Na2LaAlS4 (sodium lanthanum aluminum sulfide) [I-42m, #121]; DFT-r2SCAN; R(58.4 nm) from TDDFT 3.8 %; R(30.4 nm) from TDDFT 0.23 %; absorption length at 58.4 nm (TDDFT) 17.5 nm; absorption length at 30.4 nm (TDDFT) 81.9 nm